Simulation summary

We ran r²SCAN on ZnRhNiMg [F-43m] and found that its volume of the conventional unit cell (16 atoms) is 211.0 Å³.
We ran LDA on GeSiCSn [R3m] and found that its unit-cell volume (hexagonal axes, 12 atoms) is 212.4 Å³.
When ordered In$_{0.25}$Ga$_{0.75}$P$_{0.25}$Sb$_{0.5}$As$_{0.25}$ [Pmm2] is calculated with vdW-DF3-opt1, the volume of the unit cell is 211.3 Å³, the number of atoms in the cell is 8 and the volume per atom is 26.42 Å³.
We ran r²SCAN on PbFCl-type LaSF and found that its volume of the conventional unit cell is 114.2 Å³, its number of atoms in the cell is 6 and its volume per atom is 19.03 Å³.
We ran rigid-ion Morse (force field) on θ-Al$_{2}$O$_{3}$ and found that its unit cell volume (20 atoms) is 178.7 Å³ and its volume per atom is 8.933 Å³.
We ran rev-vdW-DF2 on La2AsBr2 [P-3m1, #164] and found that its unit cell volume is 161.1 Å³ and its number of formula units Z is 1.
We ran GGA-PBEsol on ordered Ga$_{0.75}$Al$_{0.25}$As$_{0.25}$P$_{0.5}$Sb$_{0.25}$ [Amm2] and found that its volume of the unit cell is 726.7 Å³ and its number of atoms in the cell is 32.
We ran PET-OMat-S (machine-learned potential) on Ti3Au3Zn3Al2Ga [P-1] and found that its volume of the conventional unit cell (24 atoms) is 383.6 Å³.
We ran PET-OMat-S (machine-learned potential) on Ni$_{4}$Pt$_{3}$Co [Imm2] and found that its volume of the conventional unit cell is 203.9 Å³ and its number of formula units Z is 2.
We ran MACE-MPA-0 (machine-learned potential) on Sn$_{2}$Pb$_{7}$ [P-31m] and found that its volume of the unit cell (Z = 1) is 275.9 Å³.
We ran r²SCAN on Pt$_{2}$La$_{2}$O$_{5}$ [P4$_{2}$/m] and found that its unit cell volume (Z = 2) is 255.2 Å³ and its volume per atom is 14.18 Å³.
When GeMoO$_{4}$ [P2$_{1}$/c] is calculated with r²SCAN, the cell volume is 246.5 Å³ and the number of formula units Z is 4.
We ran LDA on SnPbI$_{6}$ [R3] and found that its cell volume V (hexagonal axes, 24 atoms) is 924.7 Å³.
When Sn$_{2}$Pb$_{3}$SeTe$_{4}$ [I4/mmm] is calculated with r²SCAN, the cell volume V is 656.8 Å³ and the number of formula units Z is 2.
We ran MACE-MPA-0 (machine-learned potential) on PuAl3 [R-3m] (remark: not the ground state) and found that its cell volume V (hexagonal axes) is 698.3 Å³ and its number of formula units Z is 9.
When PtCaGe [Imm2] is calculated with r2SCAN+SOC, the volume of the unit cell (12 atoms) is 236.7 Å³.
When C$_{38}$H$_{52}$N$_{2}$Te$_{2}$ [P-1] is calculated with rVV10 (remark: doubtful: the cell isn't fully relaxed), the unit cell volume is 832.1 Å³ and the number of atoms in the cell is 94.
When SrCuSb2 [P4/nmm] is calculated with PET-OMat-S (machine-learned potential), the cell volume V is 213.1 Å³, the number of atoms in the cell is 8 and the volume per atom is 26.63 Å³.
We ran r²SCAN on HfTeO$_{5}$ [Cc] and found that its unit cell volume (Z = 4) is 334.3 Å³ and its volume per atom is 11.94 Å³.
When Pt$_{5}$TiSb [P4/mmm] is calculated with r²SCAN, the cell volume V (7 atoms) is 118.8 Å³ and the volume per atom is 16.97 Å³.
When kullerudite (NiSe$_{2}$) is calculated with r²SCAN, the conventional cell volume is 107.2 Å³, the number of atoms in the cell is 6 and the volume per atom is 17.87 Å³.
We ran BEEF-vdW on ScOBr [Imma] and found that its volume of the conventional unit cell (12 atoms) is 261.3 Å³.
We ran r²SCAN on HfMgN$_{2}$ [I4$_{1}$/amd] and found that its unit-cell volume is 178.4 Å³ and its number of formula units Z is 4.
When InP [P4$_{2}$/mnm] is calculated with r²SCAN, the unit cell volume (8 atoms) is 217.0 Å³ and the volume per atom is 27.12 Å³.
When TaKO$_{3}$ [R-3] is calculated with SevenNet-l3i5 (machine-learned potential), the unit cell volume (hexagonal axes, Z = 6) is 472.3 Å³.
When Sc$_{2}$LaSi$_{3}$ [P4/mmm] is calculated with GGA-PBEsol, the unit cell volume (Z = 1) is 115.9 Å³ and the volume per atom is 19.32 Å³.
When Cu$_{2}$LiP [P-3m1] is calculated with r²SCAN, the volume of the conventional unit cell (Z = 2) is 103.6 Å³.
When Zn$_{2}$Ba$_{2}$Se$_{3}$S [Pm] is calculated with MACE-MPA-0 (machine-learned potential), the cell volume is 287.3 Å³, the number of formula units Z is 1 and the volume per atom is 35.91 Å³.
When PdNi [Pmmn] is calculated with EAM (force field), the cell volume V (Z = 2) is 52.58 Å³ and the volume per atom is 13.15 Å³.
When L12 Pb$_{3}$La is calculated with r²SCAN, the cell volume is 121.1 Å³, the number of formula units Z is 1 and the volume per atom is 30.28 Å³.
We ran r2SCAN+U on WMnSrO$_{6}$ [P-1] and found that its volume of the conventional unit cell is 999.4 Å³, its number of atoms in the cell is 72 and its volume per atom is 13.88 Å³.
When RhCrO$_{4}$ [Cmmm] is calculated with r2SCAN+U, the cell volume V (12 atoms) is 119.6 Å³ and the volume per atom is 9.970 Å³.